At the TASK level, Ag2InGaTe4 [I-42m] shows a conduction-band effective mass of 0.08 m_e.
At the r²SCAN level, NiSi2 [Cmce] shows an imaginary part of the interband dielectric function at 3 eV of 22 and an imaginary part of the interband dielectric function at 5 eV of 16.